Simulation summary

r2SCAN+rVV10 run on ThBi in Pm-3m, (111) surface, ending in half a plane of Bi over Th finished: μ_loc (topmost Th atoms) = 0.24 Bohr magnetons
r2SCAN+U run on Sr₂Mn₂O₅ in Pbam, (010) surface plane, outermost layer O, subsurface Sr finished: μ_loc (topmost Mn atoms) = 3.01 Bohr magnetons